DFT results

Compound & Space group & System & Theory & Remark & Result \\
\hline
ZnInGaO4 & R3m & Bi on Ga's site & DD-RSH-CAM & further charges may be stable & transition level above valence band (+2/+1) 2.11 eV; transition level below conduction band (+2/+1) 2.36 eV; transition level above valence band (+1/0) 2.52 eV; transition level below conduction band (+1/0) 1.94 eV \\
zircon (ZrSiO4) & - & Va_Si–P_Si center & HSE06 & the host may rearrange around P_Si–v_Si(+3); P_Si–v_Si(+3) has rearranged away from the named sites; the host may rearrange around P_Si–v_Si(+2); P_Si–v_Si can rearrange into a lower defect; a lower state of P_Si–v_Si(+2) may be missing; a lower state of P_Si–v_Si(+3) may be missing & transition level above valence band (+3/+2) 0.70 eV; transition level below conduction band (+3/+2) 5.75 eV \\
W3Se4S2 & P-6m2, #187 & point defect Re_W, 2h position, fractional coordinates 1/3, 2/3, 0.32 & r2SCAN+rVV10 with HSE06 band edges & The perfect crystal gains by a distortion that a defect or a carrier set off in another calculation, so it is probably unstable at 0 K, and these numbers are for the undistorted form & transition level above valence band (+1/0) 1.02 eV; transition level below conduction band (+1/0) 0.06 eV \\
MgP4 & P21/c, #14 & point defect Va_P, 4e (0.4, 0.61, 0.1) & DD-RSH-CAM & - & transition level above valence band (+1/0) 0.70 eV; transition level below conduction band (+1/0) 0.54 eV; transition level above valence band (0/-1) 0.85 eV; transition level below conduction band (0/-1) 0.39 eV \\
zinc-blende MgTe & - & point defect O_Te & DD-RSH-CAM & - & transition level above valence band (+1/0) 0.25 eV; transition level below conduction band (+1/0) 3.78 eV; transition level above valence band (0/-1) 3.19 eV; transition level below conduction band (0/-1) 0.85 eV; transition level above valence band (-1/-2) 3.74 eV; transition level below conduction band (-1/-2) 0.30 eV \\
alpha-PbO2-type GeO2 & - & point defect O_i & DD-RSH-CAM & further charges may be stable & transition level above valence band (+1/0) 2.26 eV; transition level below conduction band (+1/0) 2.99 eV \\
bixbyite Sc2O3 & - & Zr_Sc–Zr_Sc center & HSE06 & - & transition level above valence band (+2/0) 4.73 eV; transition level below conduction band (+2/0) 0.96 eV; transition level above valence band (0/-1) 5.51 eV; transition level below conduction band (0/-1) 0.19 eV; transition level above valence band (-1/-2) 5.60 eV; transition level below conduction band (-1/-2) 0.10 eV \\
Ba2LaBiO6 & C2/m, #12 & point defect Va_O, Wyck. 4i, x/a = 0.27, y/b = 0, z/c = 0.19 & HSE06 & further charges may be stable & transition level above valence band (+2/0) 2.11 eV; transition level below conduction band (+2/0) 1.39 eV \\
BaZn2(PO4)2 & P21/c, #14 & point defect N_O, 4e (0.23, 0.08, 0.8) & HSE06 & - & transition level above valence band (+1/0) 0.97 eV; transition level below conduction band (+1/0) 5.14 eV; transition level above valence band (0/-1) 2.85 eV; transition level below conduction band (0/-1) 3.26 eV \\
Ca11Al14O32 & C2, #5 & point defect N_O, 4c lattice site at (0.15, 0.55, 0.44) in reduced coordinates & r2SCAN with HSE06 band edges & - & transition level above valence band (+1/0) 0.76 eV; transition level below conduction band (+1/0) 4.13 eV; transition level above valence band (0/-1) 2.46 eV; transition level below conduction band (0/-1) 2.44 eV \\
Cd3ZnS4 & P-43m, #215 & point defect H_i & DD-RSH-CAM & - & transition level above valence band (+1/-1) 2.58 eV; transition level below conduction band (+1/-1) 0.35 eV \\
Cu2CdSnTe2S2 & Fmm2, #42 & point defect Va_Cu & r2SCAN+rVV10 with HSE06 band edges & - & transition level above valence band (0/-1) 0.03 eV; transition level below conduction band (0/-1) 0.53 eV \\
Ba2GaGeN & P21/m, #11 & point defect O_N & HSE06 & - & transition level above valence band (+1/0) 0.38 eV; transition level below conduction band (+1/0) 0.00 eV \\
diamond cubic Si & Fd-3m & S on Si's site next to interstitial Cl & HSE06 & the host may rearrange around S_Si–Cl_i(-1); at or just beyond a band edge in HSE06 & transition level above valence band (0/-1) 1.17 eV; transition level below conduction band (0/-1) -0.03 eV \\
Li2ScIO6 & R3, #146 & point defect C_O, Wyckoff site 9b, x = 0.01, y = 0.38, z = 0.45 & r2SCAN with HSE06 band edges & further charges may be stable & transition level above valence band (+4/+2) 1.48 eV; transition level below conduction band (+4/+2) 3.18 eV; transition level above valence band (+2/+1) 2.93 eV; transition level below conduction band (+2/+1) 1.73 eV; transition level above valence band (+1/0) 2.96 eV; transition level below conduction band (+1/0) 1.70 eV \\
AlAsO4 & P3121 & N on O's site, site 6c at 0.12 0.71 0.79 & HSE06 & - & transition level above valence band (+1/0) 1.41 eV; transition level below conduction band (+1/0) 4.87 eV; transition level above valence band (0/-1) 3.67 eV; transition level below conduction band (0/-1) 2.61 eV \\